Simulation summary

Within r2SCAN meta-GGA, alpha-Mg2C3 is found to have a mean electron effective mass of 0.46 electron masses. Rb2Cu3CoF12 (P-1) was studied in r2SCAN+U, where its computed band gap equals 0.99 eV. Within r2SCAN+rVV10, Zn(H2PO2)2 (Pmma) is found to have a mean on site force constant (Zn) of 149 N/m, a mean on site force constant (H) of 149 N/m, a mean on site force constant (P) of 898 N/m and a mean on site force constant (O) of 342 N/m. Within r2SCAN+D3(BJ)-ATM, Mg4TaNbN6 (C2) is found to have a hole mass (harmonic mean over directions) of 0.524 m_e and a highest zone-centre vibration of the computed cell of 729.9 cm⁻¹. Within r2SCAN meta-GGA, RuPt (P4/mmm) ([001], [100] shear strain component = +2.25%) (remark: without LO-TO splitting) is found to have a highest zone-center phonon frequency of 209 cm⁻¹. MgGeN2 (Cm) was studied in r2SCAN meta-GGA, where its energy above hull equals 99 meV/atom, its cohesive energy equals 4.43 eV/atom and its density equals 4.40 g/cm³. Measurements on MgGeN2 (Pna21) find a density of 4.41 g/cm³ (X-ray density, X-ray powder diffraction). Ba4AsI5 (C2/m) (on the lattice of Pb4AsI5) was studied in DFT (PBEsol), where its lowest optical phonon at the zone centre (negative if imaginary) equals -30.08 cm⁻¹. LiGe2P3 (Imm2) was studied in r2SCAN meta-GGA, where its formation energy equals -0.22 eV per atom. Within r2SCAN+rVV10, Tl2MnCr2Te6 (C2/m) is found to have a band centre from the Fermi level (filled shells, Cr 3d) of -2.21 eV, an electrons per atom (filled shells, Te 5s) of 1.8, a band centre from the Fermi level (filled shells, Te 5s) of -11.20 eV, an electrons per atom (filled shells, Te 5p) of 4.4 and a band centre from the Fermi level (filled shells, Te 5p) of -2.72 eV. Within r2SCAN with HSE06 band edges, Ge on P's site in Cu4SnP10 (R3m) (site 9b at 0.17 0.83 0.33) is found to have a transition level above valence band (0/-1) of 0.19 eV and a transition level below conduction band (0/-1) of 0.85 eV. MAX-phase Ti2GaN(0001) on top of monoclinic LaNbO4(010) was studied in r2SCAN+rVV10 (remark: this method failed a lab check: work of separation), where its work of separation equals 2.26 J/m². tetragonal CsAuBr3 perovskite (I4/mmm) was studied in DFT-LDA, where its hole mass (harmonic mean over directions) equals 0.188 m_e.